First-principles data

r²SCAN gives VFe [Pm-3m] a bare Drude plasma energy of 5.75 eV, a first (lowest) plasmon energy of 6.94 eV, a solar absorptance αs (opaque) of 42 %, a fraction of daylight transmitted by a 10-nm-thick film of 25 % and an average interband ε₂ between 800 and 2500 nm of 25.
r²SCAN predicts that Al4La3Ge4 [C2/m] has a bare Drude plasma energy of 3.05 eV, a smallest principal Drude plasma energy ħω_p of 2.50 eV, a first (lowest) plasmon energy of 13.99 eV, a plasmonic figure of merit −ε′/ε″ at 633 nm of 0.16, a solar absorptance αs (opaque) of 41 % and a fraction of daylight transmitted by a 10-nm-thick film of 27 %.